Simulation summary

With r²SCAN+rVV10 with HSE06 band edges, we obtain for the zinc ferrite (100)/potassium zinc fluoride (100) heterojunction a valence-band edge of ZnFe2O4 above that of KZnF3 of 2.22 eV and a conduction-band edge of ZnFe2O4 above that of KZnF3 of -1.27 eV. With r2SCAN meta-GGA, we obtain for NbRh3Al2 (space group P4/mmm, No. 123) an orbital-resolved DOS at E_F for Nb 4d (eV⁻¹ per Nb atom) of 0.77, an orbital-resolved DOS at E_F for Rh 4d (eV⁻¹ per Rh atom) of 0.26 and an orbital-resolved DOS at E_F for Al 3p (eV⁻¹ per Al atom) of 0.099.